First-principles data

formula & space group & functional & result & expt. \\
\hline
niobium molybdenum selenide NbMoSe$_{4}$ & Pmmn, orthorhombic & rVV10 & density of states within about 0.4 eV of the Fermi energy 0.601 states/eV per atom; arithmetic mean of the Voigt and Reuss shear moduli 24.71 GPa; modulus of elasticity (Hill average) 63.26 GPa; isotropic Poisson ratio (VRH) 0.280 & - \\
scandium osmium germanide ScOsGe & P$\bar{6}$2m, hexagonal & DFT-r2SCAN & temperature coefficient of resistivity at room temperature 0.36 % per K; 77 K resistivity 14 micro-ohm cm; 300 K resistivity of a 8 nm line along the most conductive of the three axes 41 micro-ohm cm; current-weighted MFP at room temperature 4.2 nm; Drude lifetime τ$_{D}$ at room temperature 8.1 fs; electronic contribution to the thermal conductivity at room temperature (Wiedemann–Franz law) 7.9 W/m-K & - \\
GdMnSbO6 & P312 & r2SCAN+U & site-averaged Gd spin moment (incl. induced contributions) 7 μ_B; site-averaged Mn spin moment (incl. induced contributions) 3 μ_B & - \\
Cs$_{3}$SbBr$_{2}$F$_{6}$ & C2/m, monoclinic & DFT-r2SCAN & E_above_hull 65 meV/atom; cohesive energy E$_{c}$ 3.52 eV atom⁻¹; calculated density 3.28 g/cm3; E$_{form}$ (SOC) -2.474 eV atom⁻¹ & - \\
yttrium rhodium silicide Y$_{2}$RhSi & Amm2, orthorhombic & DFT-r2SCAN & CIE L* 80; a* value -4; b* coordinate in CIELAB colour space 6; chroma in the CIE L*a*b* colour space 7 & - \\
Ca3Rh9Sn3Si2 & P-62m & DFT-r2SCAN & formation enthalpy -0.7 eV atom⁻¹ & - \\
barium gallium antimonide BaGaSb & P3m1, trigonal & r2SCAN+rVV10 & elastic stiffness constant C$_{11}$ 71.7 GPa; elastic stiffness constant C$_{12}$ 21.0 GPa; elastic stiffness constant C$_{13}$ 29.3 GPa; elastic stiffness constant C$_{33}$ 55.3 GPa; elastic stiffness constant C$_{44}$ 34.3 GPa; elastic stiffness constant C$_{14}$ -16.1 GPa & - \\
monoclinic TaS3 & P21/m & r2SCAN+rVV10 & G-modulus 32.3 GPa; modulus of elasticity in tension 79.0 GPa; transverse contraction ratio 0.22; calculated density 6.14 g/cm3; bulk modulus B 41.0 GPa; A^U 2.3 & density 6.2 g/cm³ (monoclinic, X-ray diffraction); TaS3 (orthorhombic, C2221): Young's modulus 350 GPa (298 K, along chain axis, vibrating reed) \\